| compound | space group | case | functional | remark | result | expt. |
|---|---|---|---|---|---|---|
| AlAg2BS4 | I-4, no. 82 | antisite S on the Al sublattice (S_{Al}) | DFT-HSE06 | further charges may be stable | transition level above valence band (+2/+1) 0.02 eV; transition level below conduction band (+2/+1) 3.21 eV; transition level above valence band (+1/0) 0.20 eV; transition level below conduction band (+1/0) 3.03 eV; transition level above valence band (0/-1) 0.86 eV; transition level below conduction band (0/-1) 2.37 eV | - |
| HZO | Pc, no. 7 | F-vacancy pair (F_{O}–Va_{Zr}), long-range-ordered alloy | DFT-r2SCAN | the host may rearrange around F_O–v_Zr(0); F_O–v_Zr can rearrange into a lower defect | transition level above valence band (0/-1) 0.93 eV | - |
| Zr3Ca2O8 | C2/m, no. 12 | vacant Ca site (Va_{Ca}) | r2SCAN with HSE06 band edges | further charges may be stable | transition level above valence band (+3/-1) 1.15 eV; transition level below conduction band (+3/-1) 4.24 eV; transition level above valence band (-1/-2) 1.45 eV; transition level below conduction band (-1/-2) 3.94 eV | - |
| YAG garnet | - | Zr on the Al site (Zr_{Al}), Wyckoff site 16a, x = 0, y = 0, z = 0 | r2SCAN with HSE06 band edges | further charges may be stable | transition level above valence band (+1/0) 5.32 eV; transition level below conduction band (+1/0) 0.94 eV | - |
| Hf2Al2Ca2O9 | Pbcn, no. 60 | vacant Ca site (Va_{Ca}) | DD-RSH-CAM | - | transition level above valence band (-1/-2) 2.80 eV; transition level below conduction band (-1/-2) 5.70 eV | - |
| argutite (germanium dioxide) | - | Al on the Ge site (Al_{Ge}) | DD-RSH-CAM | further charges may be stable | transition level above valence band (0/-1) 1.49 eV; transition level below conduction band (0/-1) 3.71 eV | - |
| theta-alumina | - | Hf-Hf pair (Hf_{Al}–Hf_{Al}) | DFT-HSE06 | the host may rearrange around Hf_Al–Hf_Al(-1) | transition level above valence band (0/-1) 5.84 eV; transition level below conduction band (0/-1) 0.73 eV | - |
| monoclinic ZrO2 | P21/c | Ca on Zr's site next to Ga on Zr's site | PBE0 | the host may rearrange around Ca_Zr–Ga_Zr(-1); a level of Ca_Zr–Ga_Zr may be missing | transition level above valence band (-1/-3) 2.22 eV | - |
| C-type dysprosium oxide | - | S on the O site (S_{O}) | r2SCAN with HSE06 band edges | further charges may be stable; 4f levels left out | transition level above valence band (+4/+2) 0.92 eV; transition level below conduction band (+4/+2) 4.57 eV; transition level above valence band (+2/0) 1.65 eV; transition level below conduction band (+2/0) 3.83 eV; transition level above valence band (0/-1) 5.15 eV; transition level below conduction band (0/-1) 0.33 eV | - |
| LiNbO3-type ZnTiO3 | R3c | Co on Zn's site | DFT-HSE06 | - | transition level above valence band (+3/+2) 0.03 eV; transition level below conduction band (+3/+2) 4.54 eV; transition level above valence band (+2/+1) 0.65 eV; transition level below conduction band (+2/+1) 3.92 eV; transition level above valence band (+1/0) 1.52 eV; transition level below conduction band (+1/0) 3.05 eV | - |
| BiSb3Se6 | P21/m | Sn on Sb's site, site 2e at 0.94 0.25 0.17 | r2SCAN+rVV10 with HSE06 band edges | - | transition level above valence band (0/-1) 0.00 eV; transition level below conduction band (0/-1) 0.83 eV | - |
| boron nitride | F-43m, no. 216 | S-S pair (S_{N}–S_{N}) | PBE0 | - | transition level above valence band (+2/0) 5.53 eV | - |
| Al2Ge2O7 | C2/c, no. 15 | Ga on the Ge site (Ga_{Ge}) | r2SCAN with HSE06 band edges | - | transition level above valence band (+1/0) 0.49 eV; transition level below conduction band (+1/0) 5.13 eV; transition level above valence band (0/-1) 1.66 eV; transition level below conduction band (0/-1) 3.97 eV | - |
| ZB gallium arsenide | - | Li on the Ga site (Li_{Ga}) | r2SCAN with HSE06 band edges | further charges may be stable | transition level above valence band (0/-1) 0.03 eV; transition level below conduction band (0/-1) 1.32 eV; transition level above valence band (-1/-2) 0.12 eV; transition level below conduction band (-1/-2) 1.23 eV | GaAs (F-43m): defect level above the valence band 23 meV (for Li, acceptor, one of two levels), defect level above the valence band 0.05 eV (for Li, acceptor, second of two levels); GaAs (zincblende, F-43m): defect level above the valence band 0.05 eV (for Li, acceptor) |
| InGaZnO4 | P2/m | Al on Ga's site next to N on O's site, an ordered alloy | DFT-r2SCAN | Al_Ga–N_O(+4) has rearranged away from the named sites; Al_Ga–N_O(+4) may not be converged | transition level above valence band (+4/+2) 0.00 eV | - |
| terbium phosphate | I41/amd, no. 141 | F on the O site (F_{O}) | DFT-HSE06 | 4f levels left out | transition level above valence band (+1/-1) 4.77 eV; transition level below conduction band (+1/-1) 3.11 eV | - |
| CdZnTe2 | P-4m2 | Te vacancy | DD-RSH-CAM | - | transition level above valence band (+2/0) 0.83 eV; transition level below conduction band (+2/0) 1.42 eV; transition level above valence band (0/-2) 1.92 eV; transition level below conduction band (0/-2) 0.33 eV | - |
| beta-Mo2SmRbO8 | - | F on the O site (F_{O}), Wyckoff position 8d at (0.24, 0.41, 0.68) | r2SCAN with HSE06 band edges | 4f levels left out | transition level above valence band (+1/0) 3.83 eV; transition level below conduction band (+1/0) 1.28 eV | - |
| Al2ZnGeN4 | I-42m, no. 121 | Si on the Al site (Si_{Al}) | DFT-HSE06 | - | transition level above valence band (+1/0) 4.18 eV; transition level below conduction band (+1/0) 0.05 eV | - |
| 10H-zinc sulfide | - | Cl on the S site (Cl_{S}), Wyckoff position 2b at (1/3, 2/3, 0.18) | r2SCAN with HSE06 band edges | further charges may be stable | transition level above valence band (+1/-1) 3.32 eV; transition level below conduction band (+1/-1) 0.06 eV | - |
| Cu2HgO4 | I41/a | Li on Hg's site | DFT-HSE06 | - | transition level above valence band (+1/-1) 0.40 eV; transition level below conduction band (+1/-1) 1.21 eV | - |
| ULi4O5 | I4/m, no. 87 | C on the O site (C_{O}), Wyckoff 2b, (x, y, z) = (0, 0, 0.5) | r2SCAN with HSE06 band edges | - | transition level above valence band (+4/+3) 1.56 eV; transition level below conduction band (+4/+3) 2.47 eV; transition level above valence band (0/-1) 2.83 eV; transition level below conduction band (0/-1) 1.21 eV; transition level above valence band (-1/-2) 3.07 eV; transition level below conduction band (-1/-2) 0.96 eV | - |
| Lu2Ti4O11 | C2/c | interstitial O | r2SCAN with HSE06 band edges | further charges may be stable | transition level above valence band (+4/+1) 0.88 eV; transition level below conduction band (+4/+1) 3.93 eV; transition level above valence band (+1/0) 1.14 eV; transition level below conduction band (+1/0) 3.67 eV; transition level above valence band (0/-2) 2.69 eV; transition level below conduction band (0/-2) 2.11 eV | - |
| AlIn7As8 | F-43m, no. 216 | Mg on the Al site (Mg_{Al}) | DFT-HSE06 | - | transition level above valence band (0/-1) 0.04 eV; transition level below conduction band (0/-1) 0.66 eV | - |
| ScCuBaS3 | Cmcm, no. 63 | vacant Ba site (Va_{Ba}) | r2SCAN with HSE06 band edges | - | transition level above valence band (0/-1) 0.03 eV; transition level below conduction band (0/-1) 1.74 eV; transition level above valence band (-1/-2) 0.13 eV; transition level below conduction band (-1/-2) 1.64 eV | - |
| cesium hexafluorohafnate | P-3m1, no. 164 | Ba on the Cs site (Ba_{Cs}) | r2SCAN with HSE06 band edges | further charges may be stable | transition level above valence band (+1/0) 7.48 eV; transition level below conduction band (+1/0) 2.09 eV | - |
| CaO2 | C2/c | F on O's site | DD-RSH-CAM | - | transition level above valence band (+1/0) 2.52 eV; transition level below conduction band (+1/0) 5.23 eV; transition level above valence band (0/-1) 3.69 eV; transition level below conduction band (0/-1) 4.05 eV | - |
| AuCuSe4 | P21/m, no. 11 | vacant Cu site (Va_{Cu}) | r2SCAN with HSE06 band edges | - | transition level above valence band (0/-1) 0.03 eV; transition level below conduction band (0/-1) 0.46 eV | - |
| quartz (silica) | P3221, no. 154 | F on the O site (F_{O}) | DFT-HSE06 | - | transition level above valence band (+1/-1) 5.18 eV; transition level below conduction band (+1/-1) 2.60 eV | - |
| Be2ZnS3 | Fdd2, no. 43 | F on the S site (F_{S}), Wyckoff 16b, (x, y, z) = (0.02, 0.42, 0.62) | r2SCAN with HSE06 band edges | - | transition level above valence band (+1/-1) 2.69 eV; transition level below conduction band (+1/-1) 1.41 eV | - |
| monoclinic hafnium oxide | P21/c, no. 14 | Al-Ta pair (Al_{Hf}–Ta_{Hf}) | PBE0 | - | transition level above valence band (+1/0) 1.00 eV; transition level above valence band (0/-1) 5.24 eV; transition level above valence band (-1/-2) 5.77 eV | - |
| InScY2S6 | R3, no. 146 | vacant Sc site (Va_{Sc}) | DD-RSH-CAM | - | transition level above valence band (-1/-3) 1.67 eV; transition level below conduction band (-1/-3) 1.41 eV | - |